Simulation summary

Formula & Space group & Method & Result \\
\hline
NiTeSe & P3m1, #156 & PBE & cell volume V (3 atoms) 62.16 Å³ \\
scandium bismuth selenide Sc$_{5}$Bi$_{4}$Se & I4/mmm, #139 & r2SCAN+rVV10 & cell volume V (Z = 2) 510.0 Å³ \\
RbAuCl2 & R-3m & r2SCAN+rVV10 & cell volume V (hexagonal axes) 494.2 Å³; number of atoms in the cell 12 \\
Sr$_{4}$NiPd$_{3}$B$_{4}$N$_{4}$ & Pccm, #49 & r2SCAN & cell volume V 460.2 Å³; number of atoms in the cell 32; volume per atom 14.38 Å³ \\
cesium scandium hafnium oxide CsScHf$_{2}$O$_{6}$ & P4/mmm, #123 & PBE & cell volume V (Z = 1) 139.2 Å³ \\
Zn$_{7}$S$_{2}$Te$_{5}$ & R3m, #160 & LDA & cell volume V (hexagonal axes, Z = 3) 1042 Å³ \\
silver technetium fluoride Ag$_{2}$TcF$_{6}$ & P-3m1, #164 & r2SCAN & cell volume V (9 atoms) 115.1 Å³ \\
Hf$_{3}$Sn$_{2}$S$_{5}$Se$_{5}$ & P3m1, #156 & r2SCAN+D3(BJ) & cell volume V 361.9 Å³; number of atoms in the cell 15; volume per atom 24.13 Å³ \\